PdCd3 in P63/mmc was studied in PET-OMat-S (machine-learned potential), where its cell volume equals 166.6 Å³ and its number of formula units Z equals 2.
SnGe2SSe5 in Cm was studied in HSE06+D3, where its cell volume equals 431.3 Å³ and its number of atoms in the cell equals 18.
Within WC, MoBaSe3 in Pm-3m is found to have a cell volume of 124.1 Å³ and a number of formula units Z of 1.
VHfO4 in I-4m2 was studied in PET-OMat-S (machine-learned potential), where its cell volume equals 153.8 Å³ and its number of atoms in the cell equals 12.
Within r2SCAN, ScKTeS in C2/m is found to have a cell volume (Z = 4) of 454.1 Å³.
GaAuS2 in P-6m2 was studied in PBE+D3(BJ), where its cell volume (8 atoms) equals 179.7 Å³.
Ba2BiTaO6 in P4/mmm was studied in MACE-MPA-0 (machine-learned potential), where its cell volume equals 163.6 Å³, its number of formula units Z equals 1 and its volume per atom equals 16.36 Å³.
Within PET-OMat-S (machine-learned potential), Co2RhFe in P4/mmm is found to have a cell volume (4 atoms) of 48.27 Å³ and a volume per atom of 12.07 Å³.
FeCuCsF6 in P-1 was studied in r2SCAN+U, where its cell volume equals 281.5 Å³ and its number of formula units Z equals 2.
Within r2SCAN, U3K2N6 in C2/m is found to have a cell volume of 414.9 Å³ and a number of formula units Z of 2.
Zn3Ni2Sc2 in C2/m was studied in r2SCAN, where its cell volume (14 atoms) equals 214.8 Å³ and its volume per atom equals 15.34 Å³.
TaSnSe4 in P2/m was studied in rev-vdW-DF2, where its cell volume equals 149.9 Å³ and its number of atoms in the cell equals 6.
Tl4As3Bi in Amm2 was studied in PET-OMAD-S (machine-learned potential), where its cell volume (Z = 2) equals 522.2 Å³ and its volume per atom equals 32.64 Å³.
Within r2SCAN+D3(BJ), TiZrGe in Ima2 is found to have a cell volume of 214.5 Å³, a number of atoms in the cell of 12 and a volume per atom of 17.87 Å³.
Within r2SCAN, Al3CaP3 in R3m is found to have a cell volume (hexagonal axes) of 445.0 Å³ and a number of formula units Z of 3.
NbRhO4 in P-421m was studied in r2SCAN, where its cell volume (Z = 2) equals 134.2 Å³ and its volume per atom equals 11.18 Å³.
AuAg2Sr in R3m was studied in r2SCAN, where its cell volume (hexagonal axes, Z = 3) equals 295.1 Å³.
Within r2SCAN+U, Ac3BiFe4O12 in Pm is found to have a cell volume of 253.8 Å³ and a number of formula units Z of 1.
Ac3Ru4Ge13 in Pm-3n was studied in r2SCAN, where its cell volume (40 atoms) equals 803.2 Å³ and its volume per atom equals 20.08 Å³.
Ta4CO3 in Pm-3m was studied in PBEsol, where its cell volume (Z = 1) equals 87.52 Å³.
Sc4GaN5 in Imm2 was studied in PET-OMat-S+D3(BJ) (machine-learned potential), where its cell volume equals 274.7 Å³ and its number of formula units Z equals 2.
Within PBEsol, TlAg3Ca3P2 in P-62m is found to have a cell volume (Z = 1) of 186.4 Å³ and a volume per atom of 20.71 Å³.
Within PBEsol, LaTi2GaC in P4/mmm is found to have a cell volume (5 atoms) of 91.36 Å³.
C16H12N8PdPtS4 in C2/m was studied in r2SCAN+rVV10, where its cell volume (84 atoms) equals 1140 Å³ and its volume per atom equals 13.57 Å³.
Cr3C in Immm was studied in r2SCAN, where its cell volume equals 81.35 Å³ and its number of atoms in the cell equals 8.
Within PBE, CdBa2P2 in Ibam is found to have a cell volume (20 atoms) of 620.2 Å³ and a volume per atom of 31.01 Å³.
Within PET-MAD-S 1.6 (machine-learned potential), Mo2AlInO8 in P-3m1 is found to have a cell volume of 194.2 Å³ and a number of formula units Z of 1.
Cr7MoN8 in Cm was studied in PBE (remark: doubtful), where its cell volume (Z = 2) equals 270.1 Å³ and its volume per atom equals 8.441 Å³.
Within PET-OMAD-S+D3(BJ) (machine-learned potential), Pb4HfZr3S12 in Pm is found to have a cell volume (20 atoms) of 427.5 Å³.
Within PBE, HgCu2Zr in Fm-3m is found to have a cell volume (Z = 4) of 263.7 Å³.
SrGa2 in P6/mmm was studied in SevenNet-0 (machine-learned potential), where its cell volume (3 atoms) equals 79.06 Å³.
Within r2SCAN, CdMoTa2 in Fm-3m is found to have a cell volume (Z = 4) of 283.1 Å³.